Computed values

Within MACE-MPA-0 (machine-learned potential), Ir2InPb in P4/mmm is found to have a cell volume of 73.02 Å³ and a number of formula units Z of 1.